Calculated properties

When monoclinic Cu5Ga in C2/m is calculated with r²SCAN, the CIELAB lightness is 85, the a* value is 10, the yellowness (b*) is 17 and the C* is 20.

When monoclinic Y2Rh2Al in C2/c is calculated with r²SCAN, the CIELAB lightness is 76, the a* value is 1, the yellowness (b*) is 1 and the C* is 1.

We ran r²SCAN on monoclinic KPd2P2 in C2/m and found that its CIELAB lightness is 70, its a* value is -3, its yellowness (b*) is -1 and its C* is 3.

When tetragonal Pd12AlSb3 in P4/mmm is calculated with r²SCAN, the CIELAB lightness is 84, the a* value is -1, the yellowness (b*) is 2 and the C* is 2.

When orthorhombic NdRhGe in Pnma is calculated with r²SCAN, the CIELAB lightness is 74, the a* value is -2, the yellowness (b*) is 1 and the C* is 2.

We ran r²SCAN on tetragonal Ni4Rh4Ga in I4/mmm and found that its CIELAB lightness is 87, its a* value is 1, its yellowness (b*) is 4 and its C* is 4.

We ran r²SCAN on hexagonal Mg2PdSn in P63/mmc and found that its CIELAB lightness is 81, its a* value is 2, its yellowness (b*) is 2 and its C* is 3.

We ran r²SCAN on monoclinic Ca2Ag3Au2 in C2/m and found that its CIELAB lightness is 83, its a* value is 0.00, its yellowness (b*) is 3 and its C* is 3.

We ran r²SCAN on rhombohedral Mg3Rh4Ga in R-3m and found that its CIELAB lightness is 77, its a* value is 2, its yellowness (b*) is 1 and its C* is 2.

We ran r²SCAN on tetragonal Ir2ZnGe in P4/mmm and found that its CIELAB lightness is 75, its a* value is 1, its yellowness (b*) is 0.00 and its C* is 1.

We ran r²SCAN on tetragonal Sc5Cu4Au in P4/mmm and found that its CIELAB lightness is 67, its a* value is 9, its yellowness (b*) is 12 and its C* is 15.

When tetragonal Ho4Co3Ga16 in P4/mmm is calculated with r²SCAN, the CIELAB lightness is 80, the a* value is 0.00, the yellowness (b*) is 0.00 and the C* is 0.00.

We ran r²SCAN on rhombohedral BaIrCu2 in R3m and found that its CIELAB lightness is 76, its a* value is -2, its yellowness (b*) is -1 and its C* is 2.

When tetragonal Sr2Ir3ZnGe4 in P-4m2 is calculated with r²SCAN, the CIELAB lightness is 77, the a* value is 3, the yellowness (b*) is 4 and the C* is 4.

When triclinic AgAl6 in P-1 is calculated with r²SCAN, the CIELAB lightness is 93, the a* value is -1, the yellowness (b*) is -2 and the C* is 2.

We ran r²SCAN on Y2Au2Pb in P42/mnm and found that its CIELAB lightness is 84, its a* value is -1, its yellowness (b*) is 6 and its C* is 6.

We ran r2SCAN+rVV10 on P in Pmna and found that its CIELAB lightness is 65, its a* value is 0.00, its yellowness (b*) is 0.00 and its C* is 0.00.

We ran r²SCAN on BaSn3Ge in Cm and found that its CIELAB lightness is 82, its a* value is 1, its yellowness (b*) is 1 and its C* is 2.

When hexagonal FrNbTe3 in P63mc is calculated with r2SCAN+rVV10, the CIELAB lightness is 57, the a* value is 11, the yellowness (b*) is -3 and the C* is 12.

We ran r²SCAN on rhombohedral MgRh4Zn2Sn in R-3m and found that its CIELAB lightness is 78, its a* value is -1, its yellowness (b*) is 1 and its C* is 1.